First-principles data

SnZnPSb (Pmm2) / DFT-PBEsol / unit cell volume 105.7 Å³ / number of formula units Z 1
Ag5Eu4Sr (P4/mmm) / DFT-r2SCAN / unit cell volume (10 atoms) 276.5 Å³
Ga2AlGe (P4/mmm) / PET-OMAD-S (machine-learned potential) / unit cell volume 70.01 Å³ / number of formula units Z 1
Co2Mg (Fd-3m) / DFT-r2SCAN / unit cell volume 316.3 Å³ / number of atoms in the cell 24 / volume per atom 13.18 Å³